Calculated properties

BaCoIn3 (Pm-3m) / PBEsol+SOC (remark: doubtful) / average DOS within approximately ±0.2 eV of the Fermi level 0.587 states/eV per atom